Simulation summary

1. (101̄) Nb₉MoO₂₅ surface [C2, monoclinic], terminated by half a plane of O, with NbO beneath: r²SCAN+U directionally averaged tensile surface stress 1.7 N/m
2. (120) V₄Co₅Sb₅ surface [I4̄, tetragonal], V₄Co₅Sb₅-terminated, with V₄Co₅Sb₅ beneath: r²SCAN directionally averaged tensile surface stress 1.6 N/m
3. (001) RbCaFe₄As₄ surface [P4/mmm, tetragonal], terminated by half a plane of Rb, with As beneath: r²SCAN directionally averaged tensile surface stress 0.0 N/m
4. (0001) Gd₂CBr surface [P6₃/mmc, hexagonal], terminated by half a plane of Br, with Gd beneath: r²SCAN directionally averaged tensile surface stress 0.6 N/m
5. Hf3NbC4 [R-3m], (01-12) surface, ending in half a plane of C over half a plane of Hf, half a plane of C and HfNb: r²SCAN directionally averaged tensile surface stress 0.2 N/m
6. (011̄) GeV₂O₆ surface [P1̄, triclinic], terminated by half a plane of O, with VO beneath: r²SCAN directionally averaged tensile surface stress 2.1 N/m
7. (131) Ti₆C₃N₂ surface [C2/m, monoclinic], Ti₆C₃N₂-terminated, with Ti₆C₃N₂ beneath: r²SCAN directionally averaged tensile surface stress 3.6 N/m
8. (101) Th₂Tl surface [I4/mcm, tetragonal], Th-terminated, with Tl beneath: r²SCAN directionally averaged tensile surface stress 1.6 N/m